First-principles data

Compound, Space group, Functional, Result
indium monotelluride (InTe), P-6m2, r2SCAN+D3(BJ), unit cell volume 284.4 Å³; number of atoms in the cell 8
HfZrSiGeO₈, P2, DFT (PBE), unit cell volume 146.0 Å³; number of formula units Z 1; volume per atom 12.17 Å³
tungsten gallium silicide WGaSi, Fdd2, DFT (r2SCAN), cell volume 342.0 Å³; number of formula units Z 8
Ti-Mn-Rh-Sn compound TiMnRhSn, F-43m, hybrid DFT (HSE06), conventional cell volume (Z = 4) 233.6 Å³
C₆Al₂Cl₁₀N₂S₄, P-1, r2SCAN+D3(BJ), volume of the unit cell 524.3 Å³; number of formula units Z 1; volume per atom 21.84 Å³
silver tin antimonide AgSnSb, P3m1, DFT (PBEsol), unit-cell volume (3 atoms) 72.42 Å³
CoFe3Ni4, P4/mmm, EAM (force field), unit cell volume (8 atoms) 89.87 Å³
rocksalt rubidium bromide, Fm-3m, DFT (r2SCAN), cell volume V (Z = 4) 332.3 Å³
CaLaPd10, Pmmm, DFT (r2SCAN), unit cell volume 218.0 Å³; number of atoms in the cell 12
In₇PAs₅Sb, R3m, DFT (PBEsol), "volume of the unit cell (hexagonal axes, 42 atoms) 1204 Å³; volume per atom 28.66 Å³"
strontium calcium titanium oxide Sr₇CaTi₈O₂₄, Pm-3m, DFT (r2SCAN), volume of the unit cell 474.8 Å³; number of formula units Z 1; volume per atom 11.87 Å³
Nb-Cu compound NbCu, P-6m2, SevenNet-0 (machine-learned potential), volume of the conventional unit cell 31.56 Å³; number of atoms in the cell 2
yttrium scandium aluminum nitride YSc₃AlN₅, Cm, DFT (PBEsol), volume of the conventional unit cell (20 atoms) 227.8 Å³
Li-Rh-In compound LiRhIn₄, I4/mcm, r2SCAN+rVV10, unit cell volume 489.4 Å³; number of atoms in the cell 24; volume per atom 20.39 Å³
Ge5Si3, Cm, hybrid DFT (HSE06), conventional cell volume 348.2 Å³; number of formula units Z 2
Fe-Pt-Pd-Ni compound Fe₃PtPdNi, Amm2, EAM (force field), unit cell volume 148.7 Å³; number of formula units Z 2; volume per atom 12.40 Å³